Calculated properties

Formula; Symmetry; Theory; Total magnetic moment per atom [μ_B/atom]
rhombohedral Sb7AsO12; No. 160; r2SCAN; 0.0
rhombohedral YInS3; No. 148; r²SCAN+rVV10; 0.0
AcCd3N3; P63/mmc; HSE06; 0.0
triclinic P4O7S; No. 1; r²SCAN+rVV10; 0.0